formula & symmetry & theory & remark & wavenumber of the lowest-lying optical phonon at the Brillouin zone centre (negative if imaginary) [1/cm] \\
\hline
UCo$_2$ & Fd-3m, cubic & DFT (r2SCAN) & doubtful & 62.25 \\